Formula  Space group  Case  Method  Remark  Result
cubic Ho1 Ir1  Pm3̄m, cubic  Ir-193 Moessbauer spectrometry  DFT (r2SCAN)  -  Ir isomer shift δ (vs. Ir metal) 1.35 mm/s
CaSnF6  Fm-3m  -  hybrid DFT (HSE06)  -  calculated lowest direct bandgap 8.028 eV
trigonal La1 O6 Rh2  P3̄1m, trigonal  temperature: 300 K  DFT (r2SCAN)  -  grain-interior phonon thermal conductivity parallel to a at 100 nm grain size 5.6 W m-1 K-1; intragrain lattice thermal conductivity along b for a grain size of 100 nm 5.6 W m-1 K-1; c-axis κph within one 100 nm crystallite 3.5 W m-1 K-1
orthorhombic Nb5 Ni1  Cmmm, orthorhombic  at 10 gigapascals  DFT (PBEsol)  without LO-TO splitting  top zone-centre optical mode 275 cm⁻¹
monoclinic Se3 Zr1  P2₁/m, monoclinic  As(Se), Wyckoff position 2e at (0.61, 0.25, 0.83)  r2SCAN+rVV10 with HSE06 band edges  -  unpaired-spin count for q = +1 0.00; unpaired-spin count for q = 0 1; unpaired-spin count for q = -1 0.00
cubic Au1 Sr4  Pm3̄m, cubic  -  DFT (r2SCAN)  -  Sr 4d projected DOS at the Fermi level (states/eV per Sr atom) 0.64; Au 5d projected DOS at the Fermi level (states/eV per Au atom) 0.028
monoclinic Ca2 Cu1 O6 W1  P2₁/c, monoclinic  -  r2SCAN+U  -  atomic volume 11.6 Å^3/atom
Ga2Te5  Cc  -  r2SCAN + SOC  The undoped crystal's own electrons and holes change the coefficient by 10 μV/K or more up to 10¹⁹ per cm³ at 900 K, and the second set's often at heavier doping and lower temperature too. Those values hang on the gap, and on giving electrons and holes the same relaxation time. r2SCAN usually makes a gap too narrow. HSE06 gives these bands a gap of 1.11 eV  intrinsic Seebeck coefficient at 600 K -173 uV/K; intrinsic Seebeck coefficient at 900 K -120 uV/K
Cd2In3AlO8  R-3m  -  PET-OMAD-S (machine-learned potential)  -  B0 142 GPa
cubic Co1 Ge1 Hf1 Li1  F4̄3m, cubic  -  TASK  doubtful  average electron effective mass 1.10 m0
monoclinic Cs2 F7 Re1  C2/c, monoclinic  -  hybrid DFT (HSE06)  -  calculated electronic band gap 3.61 eV
Ge4Se9  Pca21  I on Se's site, site 4a at 0.15 0.3 0.09, in the growth that favours it most  r2SCAN+rVV10 with HSE06 band edges  -  E_f(q = +1, EF = E_VBM) 0.93 eV; E_f(q = 0, EF = E_VBM) 2.11 eV; E_f(q = -1, EF = E_VBM) 3.43 eV